When an Al_Mg center in orthorhombic SrCaMgSbAs [Cmc2₁] (optimal growth conditions for forming the defect) is calculated with r2SCAN+rVV10 with HSE06 band edges, the formation energy with the Fermi level at midgap is 0.44 eV.
When SrTiO3 (cubic, Pm-3m) is measured, the refractive index is 2.4082 (at 589 nm). When SrTiO3 (perovskite, Pm-3m) is measured, the electronic permittivity is 5.2. When SrTiO3 (phase not stated) is measured, the size of the birefringence is 0.001 (single crystal, 99% 18O-substituted, ferroelectric, approximate low-temperature maximum, zero field, rotating analyzer). When rhombohedral SrTiO₃ [R-3c] is calculated with r2SCAN meta-GGA (remark: has imaginary modes), the optical dielectric constant is 5.65, the index of refraction is 2.38, the birefringence Δn is 0.004, the sub-bandgap reflectance is 0.166, the electronic polarizability volume is 8.64 Å³ per formula unit and the maximum polar LO phonon wavenumber is 768 cm-1.
When amorphous Si79N14H7 at 2.344 g/cm³ is calculated with r2SCAN+rVV10 (remark: a learned potential made the glass), the specific heat capacity in the harmonic approximation at 500 K is 0.891 J/g·K and the specific heat capacity in the harmonic approximation at 600 K is 0.925 J/g·K.
We ran r2SCAN+rVV10 on monoclinic Rb₃PaSn₂S₆ [C2/m] and found that its formation energy relative to the convex hull is 0.0 meV atom⁻¹, its energy of cohesion is 4.22 eV/atom, its crystal density is 4.48 g/cm³ and its heat of formation with spin-orbit effects included is -1.328 eV/atom.
We ran r2SCAN meta-GGA on trigonal InGaWO₆ [P-31c] and found that its shear modulus G is 77.6 GPa, its Young modulus is 204 GPa, its Poisson ratio (ν) is 0.31, its crystal density is 7.54 g/cm³, its inverse volume compressibility is 176 GPa and its universal anisotropy index A^U is 0.20.
When orthorhombic Y₄PtS₂ [Cmcm] is calculated with r2SCAN meta-GGA, the average atomic basin volume of yttrium from Bader analysis is 17.8 Å^3, the average atomic basin volume of platinum from Bader analysis is 41.0 Å^3 and the average atomic basin volume of sulfur from Bader analysis is 27.3 Å^3.
We ran r2SCAN meta-GGA on tetragonal Ti₂V₂Ni [I4/mmm] and found that its closest V–V contact distance is 2.56 Å and its shortest Ti–Ni bond length is 2.62 Å.
When monoclinic Ni₃Cu₇ [C2/m] is calculated with r2SCAN+rVV10, the net spin moment is 0.00 μB/atom.
We ran phonons alone in r2SCAN, at 300 K on monoclinic La₅Au₂ [C2/c] and found that its r2SCAN electron mean free path at room temperature is 1.3 nm.
We ran HSE06 hybrid DFT on monoclinic Rb₂IrTe₃O₁₂ [C2/m] and found that its max abs(m) in Ir atomic spheres is 0.50 μB.
When a sheet of ZrSeHI (two monolayers in the same orientation, selenium above hydrogen) is calculated with HSE06+D3, the calculated lowest direct bandgap is 0.972 eV and the interlayer binding energy of the bilayer is 0.237 J m-2.
We ran r2SCAN meta-GGA on monoclinic Ag₃AmF₇ [Cm] and found that its average atomic basin volume of silver from Bader analysis is 20.7 Å^3, its average atomic basin volume of americium from Bader analysis is 15.8 Å^3 and its average atomic basin volume of fluorine from Bader analysis is 14.1 Å^3.